DFT results

Calculations on the zinc palladium tin oxide Zn15PdSn8O32 [P-1] with r²SCANh yield a formation energy from the elements of -1.67 eV atom⁻¹.
Calculations on As2Sc6SiTe3 [C2/m] with r2SCAN yield a 450 nm reflectance of 36 %, a 550 nm reflectance of 35 %, a 633 nm reflectance of 38 % and a 650 nm reflectance of 39 %.
Calculations on the magnesium manganese gallium selenide MgMnGa4Se8 [P-4] (at 600 kelvin) with r²SCAN+rVV10 yield a lattice thermal conductivity along the a axis within a single 100 nm grain of 1.7 W m-1 K-1, a b-axis lattice thermal conductivity of a single 100 nm grain of 1.7 W m-1 K-1 and an intragrain lattice thermal conductivity along c for a grain size of 100 nm of 2.3 W m-1 K-1.
Calculations on the scandium indium sulfide ScIn2S4 [C2/m] with r²SCAN+rVV10 yield an atomic volume of 22.7 Å³ per atom.
Calculations on rock salt manganese mononitride(210) [Fm-3m] (MnN-terminated, with MnN beneath) with r2SCAN yield an outward relaxation of surface Mn atoms relative to the slab center of -0.06 angstrom and an outward relaxation of surface N atoms relative to the slab center of -0.12 angstrom.
With HSE06, we obtain for V3Cr2W7 [Immm] a D(E) averaged from about 0.4 eV below to about 0.4 eV above E_F of 0.401 states/eV per atom.
Calculations on CaSbO2Cl [P21/m] (+2% biaxial strain in the (001) plane) with r2SCAN yield a static dielectric constant κ of 15.9.
Calculations on FeMg3O8Si2 [Pmc2_1] with HSE06 yield an ion-clamped dielectric constant of 2.86, an index of refraction (n) of 1.69, a n_max − n_min of 0.019, a sub-bandgap reflectance of 0.066 and an electronic polarizability volume of 13.4 Å³ per formula unit.
Calculations on the potassium nickel sulfide KNi2S2 [I4/mmm] with r2SCAN yield a c33 of 61.90 GPa, a c44 of 16.95 GPa, a Poisson's ratio (Voigt–Reuss–Hill average) of 0.293, a speed of sound (longitudinal, polycrystalline) of 4.296 km s⁻¹, a shear sound speed (polycrystalline) of 2.324 km s⁻¹ and a Debye temperature derived from elastic moduli of 295.6 K.
Calculations on Li on Mg's site next to a vacancy of Mg in MgO [Fm-3m] with HSE06 yield a pairing energy for (Li_Mg-v_Mg)⁰ formed from Li_Mg⁰ + v_Mg⁰ (positive means attraction) of 1.23 eV, a pairing energy for (Li_Mg-v_Mg)⁻ formed from Li_Mg⁻ + v_Mg⁰ (positive means attraction) of 0.34 eV, a pairing energy for (Li_Mg-v_Mg)²⁻ formed from Li_Mg⁻ + v_Mg⁻ (positive means attraction) of -0.24 eV and a pairing energy for (Li_Mg-v_Mg)³⁻ formed from Li_Mg⁻ + v_Mg²⁻ (positive means attraction) of -0.92 eV.
Calculations on K3Cu5Se5 [Cmcm] with r²SCAN+rVV10 yield a polarization contrast in reflectance at 633 nm of 3 points.
Calculations on Br6GeHgK2 [R3] with r²SCAN+rVV10 yield an energy above hull (E_hull) of 48 meV/atom, an atomization energy per atom of 2.66 eV atom⁻¹, a density of 4.34 g/cm³ and an energy of formation including the spin-orbit interaction of -1.103 eV atom⁻¹.